formula	space group	method	result
Cs₂NaCdF₆	No. 225	HISS	volume of the conventional unit cell (Z = 4) 718.3 Å³; volume per atom 17.96 Å³
LiF	Fm-3m	r2SCAN meta-GGA	cell volume (Z = 4) 62.99 Å³
Mg₂ZnIn	No. 44	DFT (PBE)	cell volume 172.3 Å³; number of formula units Z 2
IrRh	No. 187	MACE-MPA-0 (machine-learned potential)	unit-cell volume 28.46 Å³; number of formula units Z 1
InSe (indium monoselenide)	No. 194	r²SCAN+D4	unit-cell volume (4 atoms) 100.2 Å³
2H-gallium antimonide	-	PET-OMat-S (machine-learned potential)	conventional cell volume 120.1 Å³; number of formula units Z 2
Ga3AlP2SbAs	P1	PET-MAD-S 1.6+D3(BJ) (machine-learned potential)	volume of the unit cell 361.4 Å³; number of formula units Z 2; volume per atom 22.59 Å³
Hf₃Bi	No. 223	WC	unit cell volume 175.9 Å³; number of formula units Z 2
LaNiRuGe2	P4/nmm	DFT (PBEsol)	cell volume (10 atoms) 173.4 Å³; volume per atom 17.34 Å³
2H-gallium phosphide	-	revPBE	unit cell volume 86.71 Å³; number of atoms in the cell 4
C₄O₂Te₄	No. 14	rVV10	volume of the conventional unit cell (Z = 2) 449.5 Å³; volume per atom 22.48 Å³
La3Zr4Ti2N9	C2/m	DFT (PBEsol)	volume of the unit cell 459.0 Å³; number of atoms in the cell 36
AgIn2AsSe2	I-4m2	WC	unit-cell volume (12 atoms) 331.1 Å³; volume per atom 27.59 Å³
Y₃Pt₂Ga₉	No. 71	PET-MAD-S 1.6 (machine-learned potential)	unit cell volume 508.7 Å³; number of formula units Z 2
Re₂Al₃Si	No. 99	r2SCAN meta-GGA	cell volume V (6 atoms) 83.34 Å³
Cu3Au-type PdAu₃	-	EAM (force field)	cell volume 65.57 Å³; number of atoms in the cell 4; volume per atom 16.39 Å³
Zr₇O₁₁N₂	No. 1	r2SCAN meta-GGA	volume of the unit cell 470.0 Å³; number of formula units Z 2
In₄NAsSb₂	No. 156	DFT (PBEsol)	unit cell volume 222.1 Å³; number of formula units Z 1; volume per atom 27.76 Å³
Au (gold)	No. 229	DFT (PBE)	unit cell volume 36.58 Å³; number of atoms in the cell 2; volume per atom 18.29 Å³
TaNbWS₆	No. 8	DFT-LDA	conventional cell volume 323.8 Å³; number of formula units Z 2
BaMgGe	No. 129	r2SCAN meta-GGA	unit-cell volume 172.6 Å³; number of atoms in the cell 6
LiAgF4	P21/c	PET-MAD-S 1.6+D3(BJ) (machine-learned potential)	unit cell volume (24 atoms) 303.8 Å³; volume per atom 12.66 Å³
MoIr₂Si₂	No. 164	vdW-DF-cx	unit-cell volume 74.10 Å³; number of atoms in the cell 5; volume per atom 14.82 Å³
Cu₃TaSe₂Te₂	No. 35	r2SCAN meta-GGA	volume of the unit cell (16 atoms) 394.0 Å³
Ba2Zn5Ge3	Ibam	r2SCAN meta-GGA	cell volume 861.2 Å³; number of formula units Z 4; volume per atom 21.53 Å³
Rh₄CoNi₄	No. 139	DFT (PBEsol)	unit cell volume 212.6 Å³; number of atoms in the cell 18
LaCu₂Si₂	No. 139	PET-OMat-S (machine-learned potential)	volume of the unit cell (10 atoms) 171.3 Å³
Ti4C3	C2/m	r2SCAN meta-GGA	unit cell volume (14 atoms) 161.4 Å³
AgCu₂Sn	No. 25	r2SCAN meta-GGA	volume of the unit cell 125.9 Å³; number of atoms in the cell 8; volume per atom 15.73 Å³
NaAlSeS	No. 33	r²SCAN+rVV10	unit cell volume (Z = 4) 389.1 Å³
TaNbO₅	No. 5	r2SCAN meta-GGA	unit-cell volume 336.6 Å³; number of atoms in the cell 28
TiFeIrIn	No. 216	MACE-MPA-0 (machine-learned potential)	conventional cell volume (16 atoms) 246.7 Å³